crystal, symmetry, functional, elastic stiffness coefficient c13 [GPa], elastic stiffness coefficient c33 [GPa], elastic stiffness coefficient c44 [GPa], Poisson's ratio (Voigt–Reuss–Hill average), polycrystalline longitudinal elastic wave velocity vl [km s⁻¹], polycrystalline transverse sound velocity [km s⁻¹]
BiIn₂RbI₆, R3, HISS, 8.92, 11.80, 3.98, 0.421, 1.722, 0.636